K4PdPtS4 in Cm | r2SCAN-L | unit cell volume: 497.2 Å³ | number of atoms in the cell: 20 | volume per atom: 24.86 Å³
RhTc3 in P6_3/mmc | r2SCAN | unit cell volume: 112.3 Å³ | number of atoms in the cell: 8 | volume per atom: 14.04 Å³